r2SCAN+rVV10 run on K2Tl2P2S6 (space group C2/m) finished: shortest P–S distance = 2.02 Å, shortest Tl–S distance = 2.93 Å, shortest K–S distance = 3.16 Å
r²SCAN run on In5AuRh6 (space group Cmmm, no. 65) finished: shortest Rh–In distance = 2.73 Å, shortest Rh–Au distance = 2.80 Å
r²SCAN run on Ni12FeAs3 (space group P4/mmm, no. 123) finished: shortest Fe–Ni distance = 2.48 Å, nearest-neighbour Ni–Ni distance = 2.48 Å, shortest Ni–As distance = 2.51 Å
r²SCAN run on Zr2Ru12P7 (space group P-6) finished: shortest Ru–P distance = 2.22 Å, shortest Zr–P distance = 2.90 Å
r²SCAN run on PtCo2Ti3 (space group P4/mmm, no. 123) finished: shortest Ti–Co distance = 2.59 Å, shortest Ti–Pt distance = 2.71 Å
r²SCAN run on ScHfIrAu (space group P4mm) finished: shortest Hf–Ir distance = 2.79 Å, shortest Sc–Ir distance = 2.85 Å, shortest Sc–Au distance = 2.94 Å
r²SCAN run on SrCaAg2As2 (space group P-3m1) finished: shortest Ag–As distance = 2.60 Å, shortest Ca–Ag distance = 3.19 Å, shortest Sr–As distance = 3.33 Å
r²SCAN run on CuHf3O (space group Cmcm, no. 63) finished: shortest Hf–O distance = 2.26 Å, shortest Hf–Cu distance = 2.68 Å
r2SCAN+rVV10 run on ThTl3Sb3Se8 (space group R-3m, no. 166) finished: shortest Sb–Se distance = 2.88 Å, shortest Th–Se distance = 2.92 Å, shortest Tl–Se distance = 3.23 Å
r2SCAN+U run on MoInSr2O6 (space group I4/mmm, no. 139) finished: shortest Mo–O distance = 1.89 Å, shortest In–O distance = 2.11 Å, shortest Sr–O distance = 2.87 Å
r²SCAN run on AlPd4Y5 (space group P4/mmm, no. 123) finished: shortest Y–Pd distance = 3.01 Å, shortest Y–Al distance = 3.14 Å
r²SCAN run on Sc2AsTe (space group R-3m, no. 166) finished: shortest Sc–As distance = 2.71 Å, shortest Sc–Te distance = 2.99 Å
r²SCAN run on Mo2Cu3O9 (space group Pnma, no. 62) finished: shortest Mo–O distance = 1.71 Å, shortest Cu–O distance = 1.86 Å
r²SCAN run on IrRhLi4O6 (space group C2, no. 5) finished: shortest Ir–O distance = 1.98 Å, shortest Rh–O distance = 2.03 Å, shortest Li–O distance = 2.04 Å
r2SCAN+rVV10 run on MgRb2P2Se6 (space group P21/c, no. 14) finished: shortest P–Se distance = 2.18 Å, shortest Mg–Se distance = 2.74 Å, shortest Rb–Se distance = 3.46 Å
r²SCAN run on Al2PtIr (space group Cmmm, no. 65) finished: shortest Ir–Al distance = 2.64 Å, shortest Pt–Al distance = 2.64 Å
r²SCAN run on SnGa2Pt3 (space group P21/m, no. 11) finished: shortest Pt–Ga distance = 2.47 Å, shortest Pt–Sn distance = 2.65 Å
r2SCAN+rVV10 run on C20H14CuN10O14S4 (space group P-1, no. 2) finished: shortest C–H distance = 1.08 Å, shortest O–N distance = 1.22 Å, shortest C–O distance = 1.26 Å, shortest C–N distance = 1.30 Å, nearest-neighbour C–C distance = 1.37 Å, shortest C–S distance = 1.72 Å
r2SCAN+rVV10 run on CsCdCmTe3 (space group Cmcm) finished: shortest Cd–Te distance = 2.79 Å, dNN(Cm–Te) = 3.16 Å, shortest Cs–Te distance = 3.81 Å
r2SCAN+U run on CoSO4 (cobalt(II) sulfate) (space group Pmn21, no. 31) finished: shortest S–O distance = 1.45 Å, shortest Co–O distance = 2.05 Å
r²SCAN run on IrRbS2 (space group R3m, no. 160) finished: shortest Ir–S distance = 2.41 Å, shortest Rb–S distance = 3.20 Å
r²SCAN run on Cu4MgLa (space group F-43m, no. 216) finished: nearest-neighbour Cu–Cu distance = 2.53 Å, shortest Mg–Cu distance = 3.04 Å, shortest La–Cu distance = 3.05 Å
r²SCAN run on SrAg6Sb2 (space group P4/mmm) finished: shortest Ag–Sb distance = 2.80 Å, nearest-neighbour Ag–Ag distance = 2.85 Å, shortest Sr–Sb distance = 3.57 Å
r²SCAN run on ordered Mg0.5Zn0.5Pd3 (space group P4/mmm, no. 123) finished: nearest-neighbour Pd–Pd distance = 2.71 Å, shortest Pd–Zn distance = 2.74 Å, shortest Mg–Pd distance = 2.75 Å
r²SCAN run on Cu9Zr (space group C2/m, no. 12) finished: nearest-neighbour Cu–Cu distance = 2.50 Å, shortest Zr–Cu distance = 2.65 Å
r²SCAN run on IrScB4 (space group Pbam, no. 55) finished: nearest-neighbour B–B distance = 1.69 Å, shortest Ir–B distance = 2.19 Å, shortest Sc–B distance = 2.54 Å
r²SCAN run on HgCr2Se3S (space group Imm2) finished: shortest Cr–S distance = 2.44 Å, shortest Cr–Se distance = 2.54 Å, shortest Hg–S distance = 2.55 Å, shortest Hg–Se distance = 2.60 Å
r²SCAN run on Cr3Ta2Ge (space group P63/mmc, no. 194) finished: nearest-neighbour Cr–Cr distance = 2.31 Å, shortest Cr–Ge distance = 2.51 Å, shortest Ta–Cr distance = 2.85 Å
r²SCAN run on Y2FeCo (space group Amm2) finished: shortest Fe–Co distance = 2.27 Å, shortest Y–Co distance = 2.97 Å, shortest Y–Fe distance = 3.00 Å
r²SCAN run on GaRaAtO6 (space group P312, no. 149) finished: shortest At–O distance = 2.00 Å, shortest Ga–O distance = 2.00 Å, shortest Ra–O distance = 2.78 Å
r²SCAN run on MnLa2O2Se2 (space group Cmc21, no. 36) finished: shortest Mn–O distance = 1.96 Å, shortest La–O distance = 2.33 Å, shortest Mn–Se distance = 2.52 Å, shortest La–Se distance = 3.10 Å
r²SCAN run on AgBa3F7 (space group Cmcm, no. 63) finished: shortest Ag–F distance = 2.34 Å, shortest Ba–F distance = 2.56 Å